PBE gives half-Heusler LiAuSb (wavelength: 633, thickness: 10) a least plasma energy over polarisations of 6.00 eV, a width of the clear window above the lowest plasmon of 0.00 eV, a reflectance at 633 nm of 62 %, a plasmonic quality −ε1/ε2 at 633 nm of 1.25, a lightness L* of 64 and a redness a* of 31.
PBEsol predicts that monoclinic Na2EuScO4 [Cm, no. 8] has an energy to lift an f electron into the empty bands, in the Hubbard-I limit of 7.8 eV.
r2SCANh predicts that tetragonal Li3TlO2 [P4/nmm, no. 129] has a computed band gap of 2.67 eV.
HSE06 gives monoclinic Cd3SbI3 [Pm, no. 6] a computed least direct gap of 1.59 eV.